Computed values

Within HSE06 with spin–orbit coupling, 2H-WS2 (No. 194) is found to have an electrical conductivity per relaxation time σ/τ of the undoped material at 900 K of 0.00086 ×10¹⁸ per Ω m s.
Within r²SCAN with spin–orbit coupling, TeSe3O (P1) (remark: The undoped crystal's own electrons and holes change the coefficient by 10 μV/K or more up to 10¹⁸ per cm³ at 900 K, and the second set's often at heavier doping and lower temperature too. Those values hang on the gap, and on giving electrons and holes the same relaxation time. r2SCAN usually makes a gap too narrow. HSE06 gives these bands a gap of 1.97 eV) is found to have a σ/τ (undoped, best-conducting axis, 900 K) of 0.0021 ×10¹⁸ per Ω m s, a relaxation-time-normalized conductivity at 900 K (undoped, second-highest principal value) of 0.00093 ×10¹⁸ per Ω m s and an undoped σ/τ along the least conducting axis at 900 K of 0.00059 ×10¹⁸ per Ω m s.
PbS (Pnma) was studied in r²SCAN with spin–orbit coupling (remark: The undoped crystal's own electrons and holes change the coefficient by 10 μV/K or more up to 10¹⁸ per cm³ at 900 K, and the second set's often at heavier doping and lower temperature too. Those values hang on the gap, and on giving electrons and holes the same relaxation time. r2SCAN usually makes a gap too narrow. HSE06 gives these bands a gap of 1.31 eV), where its electrical conductivity per relaxation time σ/τ of the undoped material at 600 K equals 0.00023 ×10¹⁸ per Ω m s and its electrical conductivity per relaxation time σ/τ of the undoped material at 900 K equals 0.015 ×10¹⁸ per Ω m s.
Within HSE06 with spin–orbit coupling, Ba6Hf5S16 (I4/mmm) is found to have an electrical conductivity per relaxation time σ/τ of the undoped material at 900 K of 0.0032 ×10¹⁸ per Ω m s.